crystal; symmetry; case; method; remark; top optical phonon [cm⁻¹]
rhombohedral ordered Mg0.2Zn0.8Se; R3m; -; DFT (r2SCAN); without LO-TO splitting; 326
tetragonal SrMg2In2; I4/mmm; -; DFT-PBEsol; without LO-TO splitting; 294
Pb4SSe2Te; P2/m; -; DFT-PBEsol; without LO-TO splitting; 163
monoclinic TlSbF6; C2/m; +1% (001) biaxial strain, out-of-plane dimension fixed; DFT-PBEsol; without LO-TO splitting; 610
tetragonal SrCu2(BO3)2; I-42m; -; DFT (r2SCAN); without LO-TO splitting; 1379
tetragonal VRh2Ga; P4/mmm; -; PET-MAD-S 1.6 (machine-learned potential); without LO-TO splitting; 276
monoclinic Al2S2Se; Cc; -; DFT-PBEsol; without LO-TO splitting; 493
rhombohedral Bi6TeO12; R-3; -; DFT (r2SCAN); without LO-TO splitting; 706
TaSe2H; R3m; -; r2SCAN+D3(BJ); without LO-TO splitting; 1273
rhombohedral YAl2CNO; R-3m; fixed ScAl2CNO cell; DFT-PBEsol; without LO-TO splitting; 821
rhombohedral Pb5Mg2S5Se2; R3m; -; MACE-MPA-0 (machine-learned potential); without LO-TO splitting; 302
Mg2CdHgTe4; P3m1; -1% biaxial strain in the (0001) plane; hybrid DFT (HSE06); without LO-TO splitting; 270
wolframite-type GaTaO4; P2/c; -; DFT (r2SCAN); without LO-TO splitting; 841
hexagonal Hf2S; P6_3/mmc; -; DFT-PBEsol; without LO-TO splitting; 328
trigonal Pb3Mg3Se5Te; P3m1; -; MACE-MPA-0 (machine-learned potential); without LO-TO splitting; 267
rhombohedral CaLa2VO6; R-3; -; DFT-PBEsol; without LO-TO splitting; 680